First-principles data

compound	space group	case	method	result
Li3BP2O8	P-1	-	DFT-HSE06	theoretical least direct gap 8.28 eV; theoretical band gap with spin-orbit coupling 8.28 eV
Co₃S₄Ta	P4̄3m	on the lattice of VCo3S4	PBEsol+DMFT	largest lasting moment of a d shell in the paramagnet 0.627 μB; largest instantaneous moment of a d shell 1.585 μB; mass enhancement of the quasiparticles 1.954